First-principles data

Sc2AgZn3 in Pmm2 was studied in r²SCAN, where its hull distance equals 38 meV/atom, its cohesive energy equals 2.90 eV atom⁻¹, its D(EF) equals 0.58 per eV per atom, its bare linear specific-heat coefficient γb equals 8.22 mJ/(mol K²) and its density ρ equals 6.17 g/cc.
MgMnGa2 in P4/mmm was studied in r²SCAN, where its hull distance equals 51 meV/atom, its cohesive energy equals 2.82 eV atom⁻¹, its D(EF) equals 0.27 per eV per atom, its bare linear specific-heat coefficient γb equals 2.52 mJ/(mol K²) and its density ρ equals 5.61 g/cc.
tetragonal yttrium nickel platinum germanide Y2Ni4PtGe3 in #115 was studied in r²SCAN, where its hull distance equals 72 meV/atom, its cohesive energy equals 5.09 eV atom⁻¹, its D(EF) equals 0.66 per eV per atom, its bare linear specific-heat coefficient γb equals 15.5 mJ/(mol K²), its density ρ equals 8.60 g/cc and its SOC-corrected formation energy equals -0.673 eV atom⁻¹.
Within r²SCAN, NiS in P63/m is found to have a hull distance of 54 meV/atom, a cohesive energy of 4.24 eV atom⁻¹, a D(EF) of 0.49 per eV per atom, a bare linear specific-heat coefficient γb of 2.32 mJ/(mol K²) and a density ρ of 4.14 g/cc. As measured, NiS (nickel arsenide structure, P63/mmc) has a Sommerfeld coefficient of 7.12 mJ/(mol K²) (metallic phase stabilised by non-stoichiometry). As measured, NiS (phase not stated) has a cohesive energy of 189 kcal/mol and a density of 5500 kg/m³.
CsAgCmSe3 in Cmcm was studied in r2SCAN+rVV10, where its hull distance equals 58 meV/atom, its cohesive energy equals 3.99 eV atom⁻¹, its D(EF) equals 0.57 per eV per atom, its bare linear specific-heat coefficient γb equals 1.61 ×10⁻⁴ k_B/K per atom, its density ρ equals 6.64 g/cc and its M_tot equals 6.01 μB per formula unit.
Al in P-62m was studied in r²SCAN, where its hull distance equals 67 meV/atom, its cohesive energy equals 3.53 eV atom⁻¹, its D(EF) equals 0.41 per eV per atom, its bare linear specific-heat coefficient γb equals 0.97 mJ/(mol K²) and its density ρ equals 2.76 g/cc. Experimentally, Al (Fm-3m) has a cohesive energy of 3.39 eV per atom (0 K) and a density of 2.7 g/cm³ (cast). Experimentally, Al (fcc, Fm-3m) has a Sommerfeld coefficient of 1.4 mJ/(mol K²).
Within r²SCAN, hexagonal yttrium rhodium germanide YRh2Ge in #194 is found to have a hull distance of 0.0 meV/atom, a cohesive energy of 5.65 eV atom⁻¹, a D(EF) of 0.31 per eV per atom, a bare linear specific-heat coefficient γb of 2.92 mJ/(mol K²) and a density ρ of 8.90 g/cc.
Within r²SCAN, orthorhombic intermetallic SrCaRhCu in #38 is found to have a hull distance of 69 meV/atom, a cohesive energy of 3.51 eV atom⁻¹, a D(EF) of 0.36 per eV per atom, a bare linear specific-heat coefficient γb of 3.44 mJ/(mol K²) and a density ρ of 4.93 g/cc.
Within r²SCAN, La2AgAuSn2 in P3m1 is found to have a hull distance of 1 meV/atom, a cohesive energy of 4.28 eV atom⁻¹, a D(EF) of 0.08 per eV per atom, a bare linear specific-heat coefficient γb of 1.14 mJ/(mol K²), a density ρ of 8.55 g/cc and a SOC-corrected formation energy of -0.846 eV atom⁻¹.
Within r²SCAN, orthorhombic intermetallic MoCrCo in #74 is found to have a hull distance of 171 meV/atom, a cohesive energy of 4.44 eV atom⁻¹, a D(EF) of 0.65 per eV per atom, a bare linear specific-heat coefficient γb of 4.62 mJ/(mol K²) and a density ρ of 9.17 g/cc.
Within r²SCAN, tetragonal lanthanum ruthenium silicide La2Ru3Si5 in #128 is found to have a hull distance of 0.0 meV/atom, a cohesive energy of 5.86 eV atom⁻¹, a D(EF) of 0.40 per eV per atom, a bare linear specific-heat coefficient γb of 9.4 mJ/(mol K²) and a density ρ of 6.91 g/cc.
orthorhombic intermetallic HfCrMn in #74 was studied in r²SCAN, where its hull distance equals 38 meV/atom, its cohesive energy equals 4.42 eV atom⁻¹, its D(EF) equals 0.81 per eV per atom, its bare linear specific-heat coefficient γb equals 5.73 mJ/(mol K²), its density ρ equals 9.96 g/cc and its SOC-corrected formation energy equals -0.062 eV atom⁻¹.
Within r²SCAN, trigonal dicobalt triselenide (Co2Se3) in #163 is found to have a hull distance of 15 meV/atom, a cohesive energy of 3.73 eV atom⁻¹, a D(EF) of 0.28 per eV per atom, a bare linear specific-heat coefficient γb of 3.35 mJ/(mol K²) and a density ρ of 6.81 g/cc.
Within r²SCAN, Ru2AlSb in Fm-3m is found to have a hull distance of 100 meV/atom, a cohesive energy of 5.05 eV atom⁻¹, a D(EF) of 0.09 per eV per atom, a bare linear specific-heat coefficient γb of 0.88 mJ/(mol K²), a density ρ of 9.80 g/cc and a SOC-corrected formation energy of -0.357 eV atom⁻¹.
Within r²SCAN, hexagonal niobium(II) sulfide (NbS) in #187 is found to have a hull distance of 83 meV/atom, a cohesive energy of 5.76 eV atom⁻¹, a D(EF) of 0.63 per eV per atom, a bare linear specific-heat coefficient γb of 2.98 mJ/(mol K²) and a density ρ of 6.64 g/cc.
orthorhombic intermetallic Fe6CoIr in #65 was studied in r²SCAN, where its hull distance equals 4 meV/atom, its cohesive energy equals 5.13 eV atom⁻¹, its D(EF) equals 0.30 per eV per atom, its bare linear specific-heat coefficient γb equals 5.76 mJ/(mol K²), its density ρ equals 10.03 g/cc and its SOC-corrected formation energy equals -0.146 eV atom⁻¹.
cubic nickel tin boride Ni6Sn2B in #225 was studied in r²SCAN, where its hull distance equals 50 meV/atom, its cohesive energy equals 4.70 eV atom⁻¹, its D(EF) equals 0.60 per eV per atom, its bare linear specific-heat coefficient γb equals 12.78 mJ/(mol K²), its density ρ equals 9.27 g/cc and its SOC-corrected formation energy equals -0.188 eV atom⁻¹.
Within r²SCAN, tetragonal intermetallic Co2PdAl3 in #123 is found to have a hull distance of 24 meV/atom, a cohesive energy of 4.70 eV atom⁻¹, a D(EF) of 0.31 per eV per atom, a bare linear specific-heat coefficient γb of 4.32 mJ/(mol K²) and a density ρ of 6.81 g/cc.
Within r²SCAN, tetragonal yttrium manganese nickel phosphide Y2MnNi3P4 in #115 is found to have a hull distance of 87 meV/atom, a cohesive energy of 4.92 eV atom⁻¹, a D(EF) of 0.32 per eV per atom, a bare linear specific-heat coefficient γb of 7.6 mJ/(mol K²) and a density ρ of 6.03 g/cc.
monoclinic ruthenium silicide Ru5Si3 in #8 was studied in r²SCAN, where its hull distance equals 79 meV/atom, its cohesive energy equals 6.10 eV atom⁻¹, its D(EF) equals 0.57 per eV per atom, its bare linear specific-heat coefficient γb equals 10.72 mJ/(mol K²) and its density ρ equals 9.30 g/cc.
Within r²SCAN, tetragonal calcium rhodium antimonide CaRh4Sb2 in #136 is found to have a hull distance of 40 meV/atom, a cohesive energy of 4.70 eV atom⁻¹, a D(EF) of 0.59 per eV per atom, a bare linear specific-heat coefficient γb of 9.80 mJ/(mol K²), a density ρ of 8.95 g/cc and a SOC-corrected formation energy of -0.560 eV atom⁻¹.
Within r²SCAN, Cr3Ga in Fm-3m is found to have a hull distance of 21 meV/atom, a cohesive energy of 3.38 eV atom⁻¹, a D(EF) of 0.16 per eV per atom, a bare linear specific-heat coefficient γb of 1.48 mJ/(mol K²) and a density ρ of 6.91 g/cc.
Within r²SCAN, hexagonal yttrium nickel silicide Y2Ni3Si in #194 is found to have a hull distance of 26 meV/atom, a cohesive energy of 5.06 eV atom⁻¹, a D(EF) of 0.52 per eV per atom, a bare linear specific-heat coefficient γb of 7.44 mJ/(mol K²) and a density ρ of 6.83 g/cc.
tetragonal intermetallic NbRhIr2 in #123 was studied in r²SCAN, where its hull distance equals 3 meV/atom, its cohesive energy equals 7.18 eV atom⁻¹, its D(EF) equals 0.37 per eV per atom, its bare linear specific-heat coefficient γb equals 3.48 mJ/(mol K²), its density ρ equals 16.39 g/cc and its SOC-corrected formation energy equals -0.647 eV atom⁻¹.
SrSnBi4 in C2/m was studied in r2SCAN+rVV10, where its hull distance equals 121 meV/atom, its cohesive energy equals 2.84 eV atom⁻¹, its D(EF) equals 0.34 per eV per atom, its bare linear specific-heat coefficient γb equals 4.80 mJ/(mol K²), its density ρ equals 8.57 g/cc and its SOC-corrected formation energy equals -0.240 eV atom⁻¹.
Within r²SCAN, tetragonal intermetallic Mg6Rh2Cu in #136 is found to have a hull distance of 45 meV/atom, a cohesive energy of 3.07 eV atom⁻¹, a D(EF) of 0.41 per eV per atom, a bare linear specific-heat coefficient γb of 8.64 mJ/(mol K²) and a density ρ of 4.57 g/cc.
Within r²SCAN, monoclinic intermetallic Y2RhZn in #11 is found to have a hull distance of 8 meV/atom, a cohesive energy of 4.43 eV atom⁻¹, a D(EF) of 0.70 per eV per atom, a bare linear specific-heat coefficient γb of 6.60 mJ/(mol K²) and a density ρ of 6.45 g/cc.
tetragonal lanthanum silicide La5Si4 in #92 was studied in r²SCAN, where its hull distance equals 6 meV/atom, its cohesive energy equals 5.03 eV atom⁻¹, its D(EF) equals 0.71 per eV per atom, its bare linear specific-heat coefficient γb equals 14.94 mJ/(mol K²) and its density ρ equals 5.25 g/cc. When it is measured, the density is 5.372 g/cm³ (X-ray).
rhombohedral intermetallic NbZn3Al3 in #166 was studied in r²SCAN, where its hull distance equals 74 meV/atom, its cohesive energy equals 3.29 eV atom⁻¹, its D(EF) equals 0.22 per eV per atom, its bare linear specific-heat coefficient γb equals 3.57 mJ/(mol K²) and its density ρ equals 5.20 g/cc.
Within r2SCAN+U, Ba3Fe2TcO9 in P-3m1 is found to have a hull distance of 0.0 meV/atom, a D(EF) of 0.29 per eV per atom, a bare linear specific-heat coefficient γb of 10.2 mJ/(mol K²) and a density ρ of 6.48 g/cc.
orthorhombic yttrium silver selenide Y2AgSe in #63 was studied in r²SCAN, where its hull distance equals 0.0 meV/atom, its cohesive energy equals 4.59 eV atom⁻¹, its D(EF) equals 0.50 per eV per atom, its bare linear specific-heat coefficient γb equals 4.72 mJ/(mol K²) and its density ρ equals 6.17 g/cc.
tetragonal intermetallic La2Rh3AgSn4 in #115 was studied in r²SCAN, where its hull distance equals 39 meV/atom, its cohesive energy equals 4.72 eV atom⁻¹, its D(EF) equals 0.67 per eV per atom, its bare linear specific-heat coefficient γb equals 15.8 mJ/(mol K²), its density ρ equals 8.63 g/cc and its SOC-corrected formation energy equals -0.707 eV atom⁻¹.